Calculated properties

compound	space group	theory	DD-r²SCANH E_g(min. direct) − E_g(fundamental) [eV]
tetragonal MgSb2O6	#136	DD-r2SCANH with spin-orbit coupling	0.00
monoclinic ScGa3N4	#8	DD-r2SCANH with spin-orbit coupling	0.05
hexagonal W3MoSe8	#187	DD-r2SCANH with spin-orbit coupling	0.24
triclinic Na8GaAl4HSi6BO26F	#1	DD-r2SCANH with spin-orbit coupling	0.00
LuOF	P21/c	DD-r2SCANH with spin-orbit coupling	0.09
trigonal NaSi2N3	#144	DD-r2SCANH	0.00
tetragonal Cu2AuNbTe4	#111	DD-r2SCANH with spin-orbit coupling	0.65
cubic ZnBe3Te4	#215	DD-r2SCANH with spin-orbit coupling	0.00